Calculated properties

1. Cd5Te6Zn (No. 157): PBEsol formation energy from the elements -0.38 eV per atom
2. LiAlP2S6 (C2/c): r2SCAN+rVV10 formation energy from the elements -0.77 eV per atom